First-principles data

Calculations on RaAu2F12 [P-4m2] with r2SCAN + spin-orbit coupling yield a valence spin splitting of 0.00 meV and a conduction spin splitting of 0.00 meV.
Calculations on AlPt2SbZr2 [I-42d, #122] with r2SCAN + spin-orbit coupling yield a valence spin splitting of 15 meV, a conduction spin splitting of 23 meV and a conduction spin splitting coefficient α of 0.29 eV Å.
Calculations on YAGG (Al2Ga3O12Y3) with r2SCAN + spin-orbit coupling yield a valence spin splitting of 0.00 meV, a valence spin splitting coefficient α of 0.00 eV Å, a conduction spin splitting of 0.00 meV and a conduction spin splitting coefficient α of 0.00 eV Å.
With r2SCAN + spin-orbit coupling, we obtain for KUVO6 [P21/c] a valence spin splitting of 0.00 meV, a valence spin splitting coefficient α of 0.00 eV Å, a conduction spin splitting of 0.00 meV and a conduction spin splitting coefficient α of 0.00 eV Å.
Calculations on BaGaPO [P3m1] with r2SCAN + spin-orbit coupling yield a valence spin splitting of 0.00 meV and a conduction spin splitting of 0.00 meV.
With r2SCAN + spin-orbit coupling, we obtain for BaIn2O6Sr2 [I4/mmm, #139] a valence spin splitting of 0.00 meV, a valence spin splitting coefficient α of 0.00 eV Å, a conduction spin splitting of 0.00 meV and a conduction spin splitting coefficient α of 0.00 eV Å.
Calculations on yttrium sulfate hydroxide [P21/c, #14] with r2SCAN + spin-orbit coupling yield a valence spin splitting of 0.00 meV, a valence spin splitting coefficient α of 0.00 eV Å, a conduction spin splitting of 0.00 meV and a conduction spin splitting coefficient α of 0.00 eV Å.
With r2SCAN + spin-orbit coupling, we obtain for AsSb2Te6Tl3 [C2/m, #12] a valence spin splitting of 0.00 meV, a valence spin splitting coefficient α of 0.00 eV Å, a conduction spin splitting of 0.00 meV and a conduction spin splitting coefficient α of 0.00 eV Å.
Calculations on C4H6NiS6 [P21/c, #14] with r2SCAN + spin-orbit coupling yield a valence spin splitting of 0.00 meV, a valence spin splitting coefficient α of 0.00 eV Å, a conduction spin splitting of 0.00 meV and a conduction spin splitting coefficient α of 0.00 eV Å.
Calculations on C8H2Cl2N2O2 [Pnma, #62] with r2SCAN + spin-orbit coupling yield a valence spin splitting of 0.00 meV, a valence spin splitting coefficient α of 0.00 eV Å, a conduction spin splitting of 0.00 meV and a conduction spin splitting coefficient α of 0.00 eV Å.
With r2SCAN + spin-orbit coupling, we obtain for F5H8N [I41/a, #88] a valence spin splitting of 0.00 meV, a valence spin splitting coefficient α of 0.00 eV Å, a conduction spin splitting of 0.00 meV and a conduction spin splitting coefficient α of 0.00 eV Å.
Calculations on C8H24AsGaSi2 [P-1, #2] with r2SCAN + spin-orbit coupling yield a valence spin splitting of 0.00 meV, a valence spin splitting coefficient α of 0.00 eV Å, a conduction spin splitting of 0.00 meV and a conduction spin splitting coefficient α of 0.00 eV Å.
With r2SCAN + spin-orbit coupling, we obtain for C14H14CdN4S2 [P21/c] a valence spin splitting of 0.00 meV, a valence spin splitting coefficient α of 0.00 eV Å, a conduction spin splitting of 0.00 meV and a conduction spin splitting coefficient α of 0.00 eV Å.
With r2SCAN + spin-orbit coupling, we obtain for C4H14Al2N2O10P2 [P21/c, #14] a valence spin splitting of 0.00 meV, a valence spin splitting coefficient α of 0.00 eV Å, a conduction spin splitting of 0.00 meV and a conduction spin splitting coefficient α of 0.00 eV Å.
With r2SCAN + spin-orbit coupling, we obtain for HfP6Sr3Th2 [C2/m, #12] a valence spin splitting of 0.00 meV, a valence spin splitting coefficient α of 0.00 eV Å, a conduction spin splitting of 0.00 meV and a conduction spin splitting coefficient α of 0.00 eV Å.
With r2SCAN + spin-orbit coupling, we obtain for FI3Tl4 [Immm, #71] a valence spin splitting of 0.00 meV, a valence spin splitting coefficient α of 0.00 eV Å, a conduction spin splitting of 0.00 meV and a conduction spin splitting coefficient α of 0.00 eV Å.